Simulation summary

With r²SCAN+U, we obtain for CoTiTeO6 [#163] a shortest Te–O bond length of 1.93 Å, a shortest Ti–O bond length of 1.97 Å and a shortest Co–O bond length of 2.16 Å.